Computed values

Sc2CuAl (space group Amm2); rev-vdW-DF2 (remark: doubtful: it includes the strain energy of another functional's geometry); formation energy: -0.32 eV per atom